{"formula": "WMoSe2Te2", "sg": "Pm", "xc": "PBE+D3(BJ)", "cell volume V [Å³]": 266.8, "number of formula units Z": 2, "volume per atom [Å³]": 22.23}